Simulation summary

Calculations on tetragonal Ba3GeO5 (space group P4/ncc, #130) with DFT (r2SCAN) yield an elastic constant (C11) of 98.8 GPa, an elastic constant (C12) of 25.8 GPa, an elastic constant (C13) of 51.6 GPa, an elastic constant (C33) of 120 GPa, an elastic constant (C44) of 50.5 GPa and an elastic constant (C66) of 33.3 GPa.

With DFT (r2SCAN), we obtain for Ti3Ni7As4 (space group C2/m) an elastic constant (C44) of 79.7 GPa, an elastic constant (C55) of 67.8 GPa, an elastic constant (C66) of 75.7 GPa, an elastic constant (C15) of -13.4 GPa, an elastic constant (C25) of -5.3 GPa and an elastic constant (C35) of 7.4 GPa.

Calculations on orthorhombic Sm3TaO7 (space group C222_1, #20) with DFT (r2SCAN) yield an elastic constant (C44) of 106 GPa, an elastic constant (C55) of 87.1 GPa and an elastic constant (C66) of 76.0 GPa.

With r²SCAN+rVV10, we obtain for rhombohedral TaNSe (space group R-3m, #166) an elastic constant (C11) of 226 GPa, an elastic constant (C12) of 81.2 GPa, an elastic constant (C13) of 21.5 GPa, an elastic constant (C33) of 52.1 GPa, an elastic constant (C44) of 13.4 GPa and an elastic constant (C14) of 0.6 GPa.

With DFT (r2SCAN), we obtain for orthorhombic CaLaZn10 (space group Pmmm, #47) an elastic constant (C11) of 166 GPa, an elastic constant (C12) of 48.6 GPa, an elastic constant (C13) of 40.5 GPa, an elastic constant (C22) of 121 GPa, an elastic constant (C23) of 50.2 GPa and an elastic constant (C33) of 129 GPa.

With DFT (r2SCAN), we obtain for orthorhombic ZrPtGe (space group Pnma, #62) an elastic constant (C44) of 90.3 GPa, an elastic constant (C55) of 92.8 GPa and an elastic constant (C66) of 99.2 GPa.

With r²SCAN+rVV10, we obtain for triclinic C7H14Cl2N4O2Zn (space group P-1, #2) an elastic constant (C24) of -0.5 GPa, an elastic constant (C25) of 3.2 GPa, an elastic constant (C26) of -0.2 GPa, an elastic constant (C34) of 2.2 GPa, an elastic constant (C35) of 2.6 GPa and an elastic constant (C36) of -1.0 GPa.

Calculations on triclinic C10H8ClCuN2S (space group P-1, #2) with r²SCAN+rVV10 yield an elastic constant (C45) of 2.4 GPa, an elastic constant (C46) of 0.4 GPa and an elastic constant (C56) of -0.3 GPa.

Calculations on MgAu7 (space group I4/mmm) with DFT (r2SCAN) yield an elastic constant (C11) of 166 GPa, an elastic constant (C12) of 127 GPa, an elastic constant (C13) of 127 GPa, an elastic constant (C33) of 170 GPa, an elastic constant (C44) of 37.3 GPa and an elastic constant (C66) of 35.6 GPa.

Calculations on tetragonal MgAg5In2 (space group I4/mmm, #139) with DFT (r2SCAN) yield an elastic constant (C11) of 104 GPa, an elastic constant (C12) of 65.6 GPa, an elastic constant (C13) of 82.0 GPa, an elastic constant (C33) of 84.1 GPa, an elastic constant (C44) of 46.2 GPa and an elastic constant (C66) of 35.2 GPa.

With DFT (r2SCAN), we obtain for tetragonal Nb4GeB (space group P4/mcc, #124) an elastic constant (C11) of 357 GPa, an elastic constant (C12) of 118 GPa, an elastic constant (C13) of 142 GPa, an elastic constant (C33) of 332 GPa, an elastic constant (C44) of 143 GPa and an elastic constant (C66) of 139 GPa.

Calculations on orthorhombic Rh7Zn5B3 (space group Pmma, #51) with DFT (r2SCAN) yield an elastic constant (C44) of 82.5 GPa, an elastic constant (C55) of 74.7 GPa and an elastic constant (C66) of 82.7 GPa.

With DFT (r2SCAN), we obtain for monoclinic La3Cu4Al2 (space group C2/m, #12) an elastic constant (C11) of 90.5 GPa, an elastic constant (C12) of 55.7 GPa, an elastic constant (C13) of 57.6 GPa, an elastic constant (C22) of 126 GPa, an elastic constant (C23) of 48.5 GPa and an elastic constant (C33) of 91.0 GPa.

Calculations on cubic Ba4ZnNb3O12 (space group Im-3m, #229) with DFT (r2SCAN) yield an elastic constant (C11) of 242 GPa, an elastic constant (C12) of 123 GPa and an elastic constant (C44) of 90.1 GPa.

Calculations on monoclinic Ba2ZnInN (space group P2_1/m, #11) with r²SCAN+rVV10 yield an elastic constant (C46) of -3.1 GPa.

Calculations on orthorhombic SrAg2AuIn (space group Imm2, #44) with DFT (r2SCAN) yield an elastic constant (C11) of 68.8 GPa, an elastic constant (C12) of 53.3 GPa, an elastic constant (C13) of 55.8 GPa, an elastic constant (C22) of 73.2 GPa, an elastic constant (C23) of 57.9 GPa and an elastic constant (C33) of 99.1 GPa.

With DFT (r2SCAN), we obtain for monoclinic Ba8Sn2Sb (space group C2/m, #12) an elastic constant (C11) of 22.3 GPa, an elastic constant (C12) of 13.0 GPa, an elastic constant (C13) of 9.3 GPa, an elastic constant (C22) of 35.2 GPa, an elastic constant (C23) of 13.9 GPa and an elastic constant (C33) of 25.6 GPa.

Calculations on orthorhombic SrPtCuGa5 (space group Imm2, #44) with DFT (r2SCAN) yield an elastic constant (C44) of 39.3 GPa, an elastic constant (C55) of 32.0 GPa and an elastic constant (C66) of 49.6 GPa.

Calculations on V4CuAlC2 (space group P-6m2) with DFT (r2SCAN) yield an elastic constant (C11) of 338 GPa, an elastic constant (C12) of 124 GPa, an elastic constant (C13) of 116 GPa, an elastic constant (C33) of 317 GPa and an elastic constant (C44) of 94.5 GPa.

With r²SCAN+U, we obtain for TaV2O6 (space group Amm2) an elastic constant (C44) of 53.7 GPa, an elastic constant (C55) of 130 GPa and an elastic constant (C66) of 118 GPa.

Calculations on monoclinic Ti2CoSi2 (space group C2/m, #12) with DFT (r2SCAN) yield an elastic constant (C11) of 294 GPa, an elastic constant (C12) of 142 GPa, an elastic constant (C13) of 83.2 GPa, an elastic constant (C22) of 253 GPa, an elastic constant (C23) of 95.7 GPa and an elastic constant (C33) of 321 GPa.

Calculations on Y4SnN3 (space group P63/mmc) with DFT (r2SCAN) yield an elastic constant (C11) of 244 GPa, an elastic constant (C12) of 68.6 GPa, an elastic constant (C13) of 66.6 GPa, an elastic constant (C33) of 243 GPa and an elastic constant (C44) of 82.5 GPa.

Calculations on Cu4GaSn (space group Cmcm) with DFT (r2SCAN) yield an elastic constant (C44) of 22.6 GPa, an elastic constant (C55) of 66.8 GPa and an elastic constant (C66) of 57.2 GPa.

With DFT (r2SCAN), we obtain for Sc2Co2Si (space group Immm) an elastic constant (C44) of 32.5 GPa, an elastic constant (C55) of 52.7 GPa and an elastic constant (C66) of 80.8 GPa.

Calculations on tetragonal Y2Au2In (space group P4/mbm, #127) with DFT (r2SCAN) yield an elastic constant (C11) of 127 GPa, an elastic constant (C12) of 73.3 GPa, an elastic constant (C13) of 72.2 GPa, an elastic constant (C33) of 115 GPa, an elastic constant (C44) of 46.8 GPa and an elastic constant (C66) of 41.4 GPa.

With DFT (r2SCAN), we obtain for orthorhombic W2CoIr5 (space group Amm2, #38) an elastic constant (C11) of 625 GPa, an elastic constant (C12) of 192 GPa, an elastic constant (C13) of 230 GPa, an elastic constant (C22) of 653 GPa, an elastic constant (C23) of 195 GPa and an elastic constant (C33) of 609 GPa.

With r²SCAN+rVV10, we obtain for PtCr2O8 (space group C2/m) an elastic constant (C11) of 81.2 GPa, an elastic constant (C12) of 30.6 GPa, an elastic constant (C13) of 17.7 GPa, an elastic constant (C22) of 172 GPa, an elastic constant (C23) of 21.5 GPa and an elastic constant (C33) of 31.9 GPa.

Calculations on C18H12Dy2O14 (space group P-1) with r²SCAN+rVV10 yield an elastic constant (C24) of 6.7 GPa, an elastic constant (C25) of -8.9 GPa, an elastic constant (C26) of -11.4 GPa, an elastic constant (C34) of 21.6 GPa, an elastic constant (C35) of -12.2 GPa and an elastic constant (C36) of 5.3 GPa.

Calculations on monoclinic C10H18N2O8Zn (space group P2_1/c, #14) with r²SCAN+rVV10 yield an elastic constant (C11) of 34.4 GPa, an elastic constant (C12) of 11.9 GPa, an elastic constant (C13) of 18.1 GPa, an elastic constant (C22) of 32.0 GPa, an elastic constant (C23) of 14.0 GPa and an elastic constant (C33) of 41.2 GPa.

With r²SCAN and HSE06, we obtain for monoclinic TlV5S8 (space group Cm, #8) an elastic constant (C11) of 115 GPa, an elastic constant (C12) of 34.8 GPa, an elastic constant (C13) of 39.5 GPa, an elastic constant (C22) of 145 GPa, an elastic constant (C23) of 40.9 GPa and an elastic constant (C33) of 115 GPa.

With DFT (r2SCAN), we obtain for PtSn2 (space group Pnnm) an elastic constant (C44) of 21.5 GPa, an elastic constant (C55) of 43.9 GPa and an elastic constant (C66) of 60.8 GPa.

With DFT (r2SCAN), we obtain for monoclinic TiPt6Zn5 (space group C2/m, #12) an elastic constant (C46) of 12.6 GPa.